First-principles data

Q: What does r²SCAN give for Si23.9Ta7.6Al3.1O52.9N12.4 glass (remark: a learned potential made the glass)?
A: The energy of formation (E_form) is -2.495 eV atom⁻¹.

Q: What does r²SCAN give for aluminum scandium silicon oxide glass (Al0.65Sc0.29Si0.06O1.53) (remark: a learned potential made the glass)?
A: The energy of formation (E_form) is -3.269 eV atom⁻¹.

Task: estimate the r²SCAN result for magnesium silicon tantalum oxide glass (Mg0.48Si0.37Ta0.15O1.595) (remark: a learned potential made the glass).
Answer: energy of formation (E_form) -2.932 eV atom⁻¹

Q: What does r²SCAN give for Si20Ta7.9Y7.9O49.4N14.8 glass (remark: a learned potential made the glass)?
A: The energy of formation (E_form) is -2.606 eV atom⁻¹.

Task: estimate the r²SCAN+D3 result for Se-As-Te-Si glass (34 at.% As, 17.1 at.% Te and 9 at.% Si, balance Se) (remark: a learned potential made the glass).
Answer: energy of formation (E_form) -0.071 eV atom⁻¹

Task: estimate the r²SCAN result for amorphous Si80Al20 oxynitride with 10% N (remark: a learned potential made the glass).
Answer: energy of formation (E_form) -2.707 eV atom⁻¹

Task: estimate the r²SCAN+D3 result for Se-Sb-Si glass (18 at.% Sb and 10 at.% Si, balance Se) (remark: a learned potential made the glass; the network and its density may be an artifact of the potential).
Answer: energy of formation (E_form) -0.177 eV atom⁻¹

Task: estimate the r²SCAN+D3 result for S-Ge glass (22 at.% Ge, balance S) (remark: a learned potential made the glass).
Answer: energy of formation (E_form) -0.171 eV atom⁻¹